Crystal	Symmetry	Theory	Remark	Result
Cs2Rb2HFBr2	P2/m	DFT (PBEsol)	-	cell volume V 273.3 Å³; number of formula units Z 1
Sc4NiPd3Sb4	P-43m	DFT-LDA	-	cell volume V 234.5 Å³; number of atoms in the cell 12
scandium sesquisulfide	Fddd	HSE06 hybrid DFT	-	cell volume V (Z = 16) 1706 Å³
barium pyrovanadate	P-1	r2SCAN meta-GGA	-	cell volume V (44 atoms) 721.2 Å³
InGa6ScN8	P-42m	PET-MAD-S 1.6 (machine-learned potential)	-	cell volume V 195.8 Å³; number of formula units Z 1; volume per atom 12.24 Å³
Zr4CoNiBi2	Pm	r2SCAN meta-GGA	-	cell volume V (8 atoms) 167.0 Å³
Cd2SeTe	R3m	DFT (PBEsol)	-	cell volume V (hexagonal axes) 374.0 Å³; number of formula units Z 3; volume per atom 31.16 Å³
CaGe2O5	P-1	DFT (PBE)	-	cell volume V (16 atoms) 189.6 Å³
Li3LuAs2	P-3m1	r2SCAN meta-GGA	-	cell volume V (Z = 1) 100.7 Å³
HfRu4Pt	F-43m	DFT (PBEsol)	-	cell volume V (Z = 4) 364.6 Å³; volume per atom 15.19 Å³
CaPdBi2	P4/nmm	r2SCAN meta-GGA	-	cell volume V 210.2 Å³; number of atoms in the cell 8
Ti4VSiSb2	I4/mcm	r²SCAN+rVV10	-	cell volume V 536.0 Å³; number of formula units Z 4; volume per atom 16.75 Å³
SrAg3Al2	P6/mmm	DFT (PBEsol)	-	cell volume V 120.7 Å³; number of atoms in the cell 6
ScZrRuRh	F-43m	DFT (PBEsol)	-	cell volume V 264.7 Å³; number of atoms in the cell 16
PbO-type iron(II) telluride	-	PBE+U	-	cell volume V (Z = 2) 131.4 Å³
ordered Zr0.5Ti0.5N	C2/m	DFT (PBE)	-	cell volume V 262.1 Å³; number of atoms in the cell 24; volume per atom 10.92 Å³
K2CeGa6	R-3m	r2SCAN meta-GGA	-	cell volume V (hexagonal axes, Z = 3) 702.8 Å³
BaCa2PAs	P4mm	r2SCAN meta-GGA	-	cell volume V (5 atoms) 182.7 Å³
YGaH6	Fm-3m	LAK	-	cell volume V 461.0 Å³; number of formula units Z 4
KLaSn2O6	P4/mmm	PET-OMat-S+D3(BJ) (machine-learned potential)	-	cell volume V (10 atoms) 136.3 Å³
Rh3CuPd2	P-62m	PET-OMat-S (machine-learned potential)	-	cell volume V 85.30 Å³; number of formula units Z 1; volume per atom 14.22 Å³
NaLi2As	Fm-3m	mBEEF	-	cell volume V (16 atoms) 255.2 Å³
Pd3MgCu2	P-3m1	HSEsol+SOC	-	cell volume V (Z = 1) 83.79 Å³
Ag3AuAl4	I4mm	PET-OMAD-S (machine-learned potential)	-	cell volume V 260.3 Å³; number of formula units Z 2
cerium tetrabromide	C2/m	r²SCAN+rVV10	-	cell volume V 676.4 Å³; number of formula units Z 4
InGa2NAs2	Imm2	r2SCAN meta-GGA	-	cell volume V 240.0 Å³; number of formula units Z 2
Ca2AlGaN2	Ima2	r2SCAN meta-GGA	-	cell volume V 767.2 Å³; number of formula units Z 8
GaAlB2N4	Imm2	DFT-LDA	-	cell volume V 175.8 Å³; number of formula units Z 2
Cs2NaCrF6	R-3m	r²SCAN+rVV10	-	cell volume V (hexagonal axes) 990.0 Å³; number of atoms in the cell 60
MgHgZnSe3	Cm	r²SCAN+D3(BJ)	-	cell volume V 307.0 Å³; number of atoms in the cell 12
Cs2InCrI6	Fm-3m	HSE06 hybrid DFT	not the ground state	cell volume V 1767 Å³; number of formula units Z 4
LiZrBi	P4/nmm	HSEsol	-	cell volume V 144.2 Å³; number of atoms in the cell 6